Computed values

With r2SCAN, we obtain for PdRh in P3m1, trigonal a permittivity at 633 nm (ε1) of -25 and a permittivity at 633 nm (ε2) of 26.
Calculations on GaMg7 in I4/mmm, tetragonal with r2SCAN yield a permittivity at 633 nm (ε1) of -31 and a permittivity at 633 nm (ε2) of 12.
Calculations on Ni4HfSc3 in I4/mmm, tetragonal with r2SCAN yield a permittivity at 633 nm (ε1) of 1.1 and a permittivity at 633 nm (ε2) of 7.6.
With r2SCAN, we obtain for Sn2RhMgLa in P4/nmm, tetragonal a permittivity at 633 nm (ε1) of -0.81 and a permittivity at 633 nm (ε2) of 20.
Calculations on Au2Ag5Ba4 in P2/m, monoclinic with r2SCAN yield a permittivity at 633 nm (ε1) of -4.9 and a permittivity at 633 nm (ε2) of 12.
Calculations on Ru2TiSc in P4/mmm, tetragonal with r2SCAN yield a permittivity at 633 nm (ε1) of 12 and a permittivity at 633 nm (ε2) of 30.
With r2SCAN, we obtain for SnZn2Au2 in I4/mmm, tetragonal a permittivity at 633 nm (ε1) of -19 and a permittivity at 633 nm (ε2) of 19.
With r2SCAN, we obtain for UCo4B4 in P42/nmc a permittivity at 633 nm (ε1) of 5.3 and a permittivity at 633 nm (ε2) of 28.
With r2SCAN, we obtain for ordered YMg0.5Zn0.5 in P4/mmm, tetragonal a permittivity at 633 nm (ε1) of -1.7 and a permittivity at 633 nm (ε2) of 19.
With r2SCAN, we obtain for Li3CmBi2 in P-3m1 a permittivity at 633 nm (ε1) of 13 and a permittivity at 633 nm (ε2) of 14.
Calculations on Zr2CuB2 in Cmmm with r2SCAN yield a permittivity at 633 nm (ε1) of 3.2 and a permittivity at 633 nm (ε2) of 13.
With r2SCAN, we obtain for ZnPdMgSr in R3m, rhombohedral a permittivity at 633 nm (ε1) of -10 and a permittivity at 633 nm (ε2) of 5.8.
Calculations on Ir2YP in I41/amd, tetragonal with r2SCAN yield a permittivity at 633 nm (ε1) of 5.6 and a permittivity at 633 nm (ε2) of 21.
Calculations on PtSc6Se5 in C2/m with r2SCAN yield a permittivity at 633 nm (ε1) of 0.52 and a permittivity at 633 nm (ε2) of 8.1.
With r2SCAN, we obtain for SnAlZn11 in C2/m, monoclinic a permittivity at 633 nm (ε1) of -46 and a permittivity at 633 nm (ε2) of 28.
With r2SCAN, we obtain for Ni13La4C4 in Cmmm, orthorhombic a permittivity at 633 nm (ε1) of 2.0 and a permittivity at 633 nm (ε2) of 19.
Calculations on PdFe in P4/nmm, tetragonal with r2SCAN yield a permittivity at 633 nm (ε1) of -6.7 and a permittivity at 633 nm (ε2) of 21.
Calculations on CuNiHf in Cmcm, orthorhombic with r2SCAN yield a permittivity at 633 nm (ε1) of -1.5 and a permittivity at 633 nm (ε2) of 16.
With r2SCAN, we obtain for Ga3Ge in P63/mmc a permittivity at 633 nm (ε1) of -62 and a permittivity at 633 nm (ε2) of 18.
With r2SCAN, we obtain for Al3Cu2PdZr3 in P-62m, hexagonal a permittivity at 633 nm (ε1) of 0.41 and a permittivity at 633 nm (ε2) of 20.
Calculations on Zr2ScSb in Cmcm, orthorhombic with r2SCAN yield a permittivity at 633 nm (ε1) of 2.0 and a permittivity at 633 nm (ε2) of 15.
Calculations on In2Au in C2/m, monoclinic with r2SCAN yield a permittivity at 633 nm (ε1) of -18 and a permittivity at 633 nm (ε2) of 31.
Calculations on In2AgSc in P4/mmm, tetragonal with r2SCAN yield a permittivity at 633 nm (ε1) of -2.8 and a permittivity at 633 nm (ε2) of 22.
Calculations on Zn9Pt2La in I41/amd, tetragonal with r2SCAN yield a permittivity at 633 nm (ε1) of -8.9 and a permittivity at 633 nm (ε2) of 23.
Calculations on Ni7Ta2 in C2/m, monoclinic with r2SCAN yield a permittivity at 633 nm (ε1) of -5.1 and a permittivity at 633 nm (ε2) of 27.
With r2SCAN, we obtain for UNi2B2C in I4/mmm a permittivity at 633 nm (ε1) of -1.8 and a permittivity at 633 nm (ε2) of 19.
Calculations on Ru2La5Ge in I4/mcm, tetragonal with r2SCAN yield a permittivity at 633 nm (ε1) of 0.99 and a permittivity at 633 nm (ε2) of 27.
With r2SCAN, we obtain for LaRhPt in Imma a permittivity at 633 nm (ε1) of -7.3 and a permittivity at 633 nm (ε2) of 25.
With r2SCAN+rVV10, we obtain for NaLa4Se5 in I4/m a permittivity at 633 nm (ε1) of 2.3 and a permittivity at 633 nm (ε2) of 2.1.
Calculations on Zn13Rh in C2/m, monoclinic with r2SCAN yield a permittivity at 633 nm (ε1) of -5.3 and a permittivity at 633 nm (ε2) of 39.
Calculations on Mo6V2Nb in P-1, triclinic with r2SCAN yield a permittivity at 633 nm (ε1) of -3.2 and a permittivity at 633 nm (ε2) of 29.
Calculations on Ni2BaSb2 in I4/mmm, tetragonal with r2SCAN yield a permittivity at 633 nm (ε1) of -1.4 and a permittivity at 633 nm (ε2) of 9.2.